DFT results

When Zn$_3$Rh$_4$Ge (No. 229) is calculated with DFT (r2SCAN), the unit-cell volume (Z = 2) is 213.0 Å³ and the volume per atom is 13.31 Å³. We ran DFT (PBEsol) on AlCr$_2$YO$_6$ (No. 146) and found that its unit-cell volume (hexagonal axes) is 307.2 Å³ and its number of atoms in the cell is 30. We ran BLYP on SnNb$_2$C MAX phase and found that its unit-cell volume (8 atoms) is 134.5 Å³ and its volume per atom is 16.81 Å³. When GeC (P42/mnm) is calculated with BLYP, the unit-cell volume (8 atoms) is 108.1 Å³. We ran PBE+D3(BJ) on NbYSe$_4$ (No. 187) and found that its unit-cell volume (Z = 1) is 143.2 Å³. When L12 GaFe$_3$ (No. 221) is calculated with revTPSS, the unit-cell volume (Z = 1) is 46.85 Å³ and the volume per atom is 11.71 Å³. We ran DFT (PBEsol) on K2PbSnCl6 (P4/mmm, no. 123) and found that its unit-cell volume is 339.3 Å³ and its number of formula units Z is 1. We ran DFT (r2SCAN) on PtFeSi (No. 62) and found that its unit-cell volume (Z = 4) is 164.8 Å³.